Calculated properties

Within HSE, potassium hexafluoroiridate(V) (KIrF6) in No. 148 is found to have a calculated least direct gap of 2.01 eV.
KHfTe2 in R3m was studied in HSE, where its formation energy equals -1.01 eV/atom.
HfRuSi2 in No. 71 was studied in r²SCAN, where its states at Fermi level with spin-orbit coupling equals 0.33 per eV per atom and its cohesive energy with spin-orbit coupling equals 6.13 eV/atom.
As measured, CsBr (Pm-3m) has a formation enthalpy of -94.3 kcal/mol (CsCl type, 298 K). Within LDA, CsCl-type caesium bromide is found to have a formation energy of -1.84 eV/atom.
Within r²SCAN, Tc2Si in No. 139 is found to have a bulk modulus of 297 GPa.
Within r²SCAN, Ba4Au3Br in Cmmm is found to have a bulk modulus of 27 GPa.
Within r2SCAN+U shifted to the HSE06 gap, AcNiRuO6 in P312 is found to have a calculated onset above band gap of 0.01 eV, an onset of direct absorption at 10 per μm of 2.60 eV, a direct absorption at 589 nm of 0.00 per μm and an efficiency of an ideal solar cell 0.5 μm thick by direct absorption of 17.0 %.
Within r2SCAN+rVV10, GdCuSnTe3 in No. 63 is found to have a sizes of spin moments (with spin-orbit coupling, Gd) of 7.00 μB.
Te3Se in C2/m was studied in r2SCAN+rVV10, where its states at the Fermi level equals 0.51 per eV per atom.
Within r²SCAN, Ba2Cu2In in Cmmm is found to have a volume of 29.8 Å³/atom.
Y2Co3Ge4 in No. 64 was studied in r²SCAN, where its formation energy equals -0.48 eV/atom.
A Zn-on-In substitution (Zn_In) in In2MnZr2S6 in No. 12 (1 out of 6) was studied in r²SCAN (remark: not the ground state), where its net spin moment of the cell equals 14.01 μB and its largest spin moment on one atom equals 4.429 μB.